Computed values

With r2SCAN+U, we obtain for AsNi2O6Zn (space group No. 1) a main component V_zz of the EFG tensor at Zn of 4.40 ×10²¹ V/m², a quadrupole asymmetry parameter for zinc of 0.17, a magnitude of e²qQ/h at the Zn site of 13.0 MHz, a position of the highest-frequency peak in the zinc NQR spectrum of 3.87 MHz, a main component V_zz of the EFG tensor at As of 3.52 ×10²¹ V/m² and a quadrupole asymmetry parameter for arsenic of 0.40.
With r2SCAN+rVV10, we obtain for black orthorhombic cesium lead iodide a Bader volume averaged over Cs sites of 40.8 Å^3, a Bader volume averaged over Pb sites of 26.5 Å^3 and a Bader volume averaged over I sites of 54.0 Å^3.
Calculations on ordered RuSe0.5S1.5 (space group No. 4) with DFT (r2SCAN) yield an electron occupation of the 4d subshell per ruthenium atom of 7.1, a barycentre of the filled part of the Ru 4d band referenced to the valence band edge E_v of -1.71 eV, an electron occupation of the 4p subshell per selenium atom of 4.1, a barycentre of the filled part of the Se 4p band referenced to the valence band edge E_v of -4.07 eV, an electron occupation of the 3p subshell per sulfur atom of 4.2 and a barycentre of the filled part of the S 3p band referenced to the valence band edge E_v of -4.34 eV.
Calculations on sulfur sitting on germanium or silicon sites where the SiO2 layer meets the underlying Si0.75Ge0.25(001) (1.66×10¹⁴ cm⁻²) with DFT (r2SCAN) (remark: another sort of site lies lower; energies inside the oxide are probably several eV too high; a lone dopant may differ; an idealized interface; this method failed its lab check) yield an interfacial substitutional (O site) energy offset from the main interface site of -1.53 eV, an E(O site, bulk SiO2) − E(main interface site) of -1.41 eV and an E(Si site, bulk SiO2) − E(main interface site) of 8.08 eV.
With r2SCAN+rVV10, we obtain for Ba2Pd2Sb (space group No. 15) a Bader volume averaged over Ba sites of 26.4 Å^3, a Bader volume averaged over Pd sites of 25.0 Å^3 and a Bader volume averaged over Sb sites of 32.6 Å^3.
Calculations on O3Pb2Rb2 (space group No. 199) (temperature: 300) with DFT (r2SCAN) yield a lattice contribution to the c-axis thermal conductivity at 300 K from Boltzmann transport theory at the r2SCAN level of 1.07 W m⁻¹ K⁻¹.
Calculations on the Se 3d5/2 core level of manganese selenate (MnSeO4) (space group No. 63) with hybrid DFT (HSE06) yield a VBM-referenced binding energy (BE) of 57.54 eV.
Calculations on AlIn2N6Sc3 (space group No. 164) with hybrid DFT (HSE06) yield a calculated electronic band gap of 2.70 eV.
Calculations on a barium-site vacancy (V_Ba) in Ba4O10Sn3 (space group No. 139) (site multiplicity 4, Wyckoff letter e, coordinates 0 0 0.3) with r2SCAN with HSE06 band edges (remark: further charges may be stable) yield a PL FWHM (300 K, electron capture, initial charge -1) of 0.55 eV.
Calculations on GaIr2SbTa2 (space group No. 122) with r2SCAN shifted to the HSE06 gap yield a long-wavelength index of refraction of 3.94, an ion-clamped dielectric constant of 15.6, a real part of the complex refractive index at 589 nm of 4.77, a birefringence Δn at long wavelengths of 0.005, a birefringence Δn at 589 nm of 0.078 and a direct optical absorption onset E_onset at 1 μm⁻¹ of 1.85 eV.
With r2SCAN+rVV10, we obtain for BrI2K3 (space group No. 164) an electron occupation of the 3p subshell per potassium atom of 6.0, a barycentre of the filled part of the K 3p band referenced to the valence band edge E_v of -12.24 eV, an electron occupation of the 5p subshell per iodine atom of 5.7, a barycentre of the filled part of the I 5p band referenced to the valence band edge E_v of -0.57 eV, an electron occupation of the 4p subshell per bromine atom of 5.8 and a barycentre of the filled part of the Br 4p band referenced to the valence band edge E_v of -1.24 eV.
With r2SCAN+rVV10 shifted to the HSE06 gap, we obtain for Cl6CuU (space group No. 12) a n(589 nm) at 55° from c of 2.25, a real part of the refractive index for E ∥ b at 589 nm of 2.03 and a RI at 589 nm (vibration direction 35° from a) of 4.26.